First-principles data

crystal; symmetry; functional; volume per atom [Å³ per atom]
KNaIn2Br6; R3; r²SCAN+rVV10; 33.5